DFT results

at 1064 nm, r²SCAN carried to HSE06's gap by Miller's rule predicts that RbHTeO3 [P1] (wavelength: 1064) has a maximum phase-matched effective nonlinear coefficient at 1064 nm of 1.47 pm/V, a phase-matched figure of merit d_eff²/n³ at 1064 nm of 0.53 pm²/V², a d_powder(1064 nm) of 3.56 pm/V and a maximum second-order NLO coefficient d with the second harmonic co-polarized with the 1064 nm pump of 8.27 pm/V.
at 1064 nm, r²SCAN carried to HSE06's gap by Miller's rule predicts that HBO2 [P212121] (wavelength: 1064) has a maximum phase-matched effective nonlinear coefficient at 1064 nm of 1.06 pm/V, a phase-matched figure of merit d_eff²/n³ at 1064 nm of 0.273 pm²/V², a d_powder(1064 nm) of 0.91 pm/V and a maximum second-order NLO coefficient d with the second harmonic co-polarized with the 1064 nm pump of 1.24 pm/V.